Computed values

1. Ge/Si0.4375Ge0.5625 on Si0.4375Ge0.5625(110): HSE06 + SOC CBM of the second layer relative to the first layer -0.0614 eV, VBM of the first layer relative to the second layer 0.464 eV, calculated bandgap of the first layer 0.578 eV, calculated bandgap of the second layer 0.981 eV
2. GaSb/Ga0.125Al0.875Sb heterostructure, pseudomorphic on GaSb(001): HSE06 + SOC CBM of the second layer relative to the first layer 0.413 eV, VBM of the first layer relative to the second layer 0.391 eV, calculated bandgap of the first layer 0.589 eV, calculated bandgap of the second layer 1.394 eV
3. β-Ga2O3/β-Ga0.75Al1.25O3 heterostructure, pseudomorphic on β-Al0.25Ga1.75O3(001): a dielectric-dependent hybrid + SOC CBM of the second layer relative to the first layer 1.110 eV, calculated bandgap of the first layer 5.102 eV, calculated bandgap of the second layer 6.407 eV
4. PbTiO3/LaScO3 heterostructure, pseudomorphic on GdScO3(001): a dielectric-dependent hybrid + SOC (remark: this method failed a lab check: barrier for electrons) CBM of the second layer relative to the first layer 2.786 eV
5. Hg0.4375Cd0.25Mg0.3125Te/CdTe heterostructure, pseudomorphic on CdTe(001): HSE06 + SOC CBM of the second layer relative to the first layer 0.277 eV, VBM of the first layer relative to the second layer 0.043 eV, calculated bandgap of the first layer 0.946 eV, calculated bandgap of the second layer 1.266 eV
6. Ga0.3125In0.6875As/InP0.3125As0.6875 heterostructure, pseudomorphic on InP(001): HSE06 + SOC CBM of the second layer relative to the first layer 0.085 eV, VBM of the first layer relative to the second layer 0.069 eV, calculated bandgap of the first layer 0.477 eV, calculated bandgap of the second layer 0.631 eV
7. MgS/Zn0.9375Mg0.0625S0.75Te0.25 on ZnSe(001): HSE06 + SOC CBM of the second layer relative to the first layer -0.479 eV, VBM of the first layer relative to the second layer -1.803 eV, calculated bandgap of the first layer 4.539 eV, calculated bandgap of the second layer 2.258 eV
8. Al0.3125Ga0.6875As0.5625P0.4375/AlAs heterostructure, pseudomorphic on AlP0.8125Sb0.1875(001): HSE06 + SOC CBM of the second layer relative to the first layer -0.259 eV, VBM of the first layer relative to the second layer 0.183 eV, calculated bandgap of the first layer 1.96 eV, calculated bandgap of the second layer 1.88 eV
9. AgNbO3/SrTi0.5Sn0.5O3 heterostructure, pseudomorphic on KTaO3(001): a dielectric-dependent hybrid + SOC (remark: this method failed a lab check: barrier for electrons) CBM of the second layer relative to the first layer 1.826 eV
10. Hg0.625Zn0.375S0.8125Te0.1875/Cd0.1875Zn0.8125Se heterostructure, pseudomorphic on Zn0.0625Cd0.9375S(110): HSE06 + SOC CBM of the second layer relative to the first layer 0.785 eV, VBM of the first layer relative to the second layer 0.233 eV, calculated bandgap of the first layer 0.887 eV, calculated bandgap of the second layer 1.91 eV
11. La0.5Y0.5Ga0.25Sc0.75O3/KTa0.5Nb0.5O3 on YScO3(001): a dielectric-dependent hybrid + SOC (remark: this method failed a lab check: barrier for electrons) CBM of the second layer relative to the first layer -3.168 eV
12. β-Al0.25Ga1.75O3/β-Ga2O3 on β-Al0.75In0.25GaO3(−201): a dielectric-dependent hybrid + SOC CBM of the second layer relative to the first layer -0.171 eV, calculated bandgap of the first layer 5.228 eV, calculated bandgap of the second layer 5.038 eV
13. Al0.625In0.375As/In0.9375Ga0.0625As0.4375P0.5625 heterostructure, pseudomorphic on InAs0.1875P0.8125(001): HSE06 + SOC CBM of the second layer relative to the first layer -0.585 eV, VBM of the first layer relative to the second layer -0.0356 eV, calculated bandgap of the first layer 1.53 eV, calculated bandgap of the second layer 0.913 eV
14. Al0.5Ga0.5Sb/In0.5Al0.5As on In0.9375Al0.0625As(001): HSE06 + SOC CBM of the second layer relative to the first layer -0.674 eV, VBM of the first layer relative to the second layer 0.590 eV, calculated bandgap of the first layer 1.17 eV, calculated bandgap of the second layer 1.08 eV
15. Si0.15625Ge0.71875Sn0.125/Sn0.0625Si0.9375 heterostructure, pseudomorphic on Si0.25Ge0.75(001): HSE06 + SOC CBM of the second layer relative to the first layer -0.512 eV, VBM of the first layer relative to the second layer 0.691 eV, calculated bandgap of the first layer 0.525 eV, calculated bandgap of the second layer 0.704 eV
16. CdTe0.4375S0.5625/Zn0.375Cd0.625Se0.6875Te0.3125 heterostructure, pseudomorphic on ZnTe(001): HSE06 + SOC CBM of the second layer relative to the first layer 0.0730 eV, VBM of the first layer relative to the second layer -0.0376 eV, calculated bandgap of the first layer 1.29 eV, calculated bandgap of the second layer 1.33 eV
17. InAs/Al0.5In0.5As heterostructure, pseudomorphic on In0.75Al0.25As(001): HSE06 + SOC CBM of the second layer relative to the first layer 0.658 eV, VBM of the first layer relative to the second layer 0.276 eV, calculated bandgap of the first layer 0.316 eV, calculated bandgap of the second layer 1.25 eV
18. SrZrO3/Sr0.5Ca0.5Zr0.5Hf0.5O3 on SrZrO3(001): a dielectric-dependent hybrid + SOC (remark: this method failed a lab check: barrier for electrons) CBM of the second layer relative to the first layer 0.293 eV
19. In0.1875Al0.8125As0.9375P0.0625/GaAs heterostructure, pseudomorphic on GaAs(001): HSE06 + SOC CBM of the second layer relative to the first layer -0.139 eV, VBM of the first layer relative to the second layer -0.431 eV, calculated bandgap of the first layer 1.875 eV, calculated bandgap of the second layer 1.304 eV
20. AlAs0.0625P0.6875Sb0.25/Ge on Si0.0625Ge0.9375(110): HSE06 + SOC (remark: this method failed a lab check: barrier for electrons) CBM of the second layer relative to the first layer 0.237 eV
21. InP0.25As0.75/In0.875Ga0.125As0.6875P0.3125 heterostructure, pseudomorphic on GaSb(001): HSE06 + SOC CBM of the second layer relative to the first layer 0.020 eV, VBM of the first layer relative to the second layer -0.043 eV, calculated bandgap of the first layer 0.435 eV, calculated bandgap of the second layer 0.412 eV
22. Zn0.125Mg0.875S/Zn0.3125Cd0.6875S on GaAs(001): HSE06 + SOC CBM of the second layer relative to the first layer -1.072 eV, VBM of the first layer relative to the second layer -0.827 eV, calculated bandgap of the first layer 4.251 eV, calculated bandgap of the second layer 2.353 eV
23. Hg0.125Mg0.875Se0.0625Te0.9375/Hg0.1875Cd0.8125Se0.25Te0.75 heterostructure, pseudomorphic on CdTe(001): HSE06 + SOC CBM of the second layer relative to the first layer -1.039 eV, VBM of the first layer relative to the second layer -0.471 eV, calculated bandgap of the first layer 2.284 eV, calculated bandgap of the second layer 0.774 eV
24. LaScO3/KTaO3 heterostructure, pseudomorphic on NdScO3(001): a dielectric-dependent hybrid + SOC (remark: this method failed a lab check: barrier for electrons) CBM of the second layer relative to the first layer -2.502 eV
25. Al0.75In0.25As/In0.4375Al0.4375Ga0.125As0.3125P0.6875 heterostructure, pseudomorphic on InP(110): HSE06 + SOC CBM of the second layer relative to the first layer -0.224 eV, VBM of the first layer relative to the second layer 0.047 eV, calculated bandgap of the first layer 1.713 eV, calculated bandgap of the second layer 1.536 eV
26. Hg0.6875Mg0.3125Se/MgSe0.6875Te0.3125 on GaSb(001): HSE06 + SOC CBM of the second layer relative to the first layer 1.815 eV, VBM of the first layer relative to the second layer 0.326 eV, calculated bandgap of the first layer 0.707 eV, calculated bandgap of the second layer 2.848 eV
27. Ge/Ga0.8125In0.1875P heterostructure, pseudomorphic on Ge(110): HSE06 + SOC (remark: this method failed a lab check: barrier for electrons) CBM of the second layer relative to the first layer 0.270 eV
28. Cd0.0625Mg0.9375Te/Cd0.1875Mg0.8125Se0.1875Te0.8125 on Cd0.0625Mg0.9375Te(001): HSE06 + SOC CBM of the second layer relative to the first layer -0.304 eV, VBM of the first layer relative to the second layer -0.072 eV, calculated bandgap of the first layer 2.835 eV, calculated bandgap of the second layer 2.459 eV
29. Al0.5625Ga0.4375As0.9375Sb0.0625/In0.75Ga0.25P on GaAs(110): HSE06 + SOC CBM of the second layer relative to the first layer -0.317 eV, VBM of the first layer relative to the second layer 0.167 eV, calculated bandgap of the first layer 1.771 eV, calculated bandgap of the second layer 1.621 eV
30. Al0.375Ga0.625As0.75P0.25/Al0.1875In0.8125P heterostructure, pseudomorphic on GaAs(001): HSE06 + SOC CBM of the second layer relative to the first layer -0.209 eV, VBM of the first layer relative to the second layer 0.204 eV, calculated bandgap of the first layer 1.878 eV, calculated bandgap of the second layer 1.874 eV
31. Si0.5625Ge0.4375/Si0.96875Ge0.03125 on Si0.75Ge0.25(001): HSE06 + SOC CBM of the second layer relative to the first layer -0.286 eV, VBM of the first layer relative to the second layer 0.321 eV, calculated bandgap of the first layer 0.936 eV, calculated bandgap of the second layer 0.970 eV
32. InSb/InSb0.8125As0.1875 heterostructure, pseudomorphic on InSb(001): HSE06 + SOC (remark: a layer has next to no gap) CBM of the second layer relative to the first layer -0.225 eV, VBM of the first layer relative to the second layer 0.018 eV, calculated bandgap of the first layer 0.077 eV, calculated bandgap of the second layer -0.130 eV